Computed values

rhombohedral CaLa2BiO6 (calcium lanthanum bismuth oxide) (R3, No. 146); r2SCAN; formation energy per atom -2.79 eV atom⁻¹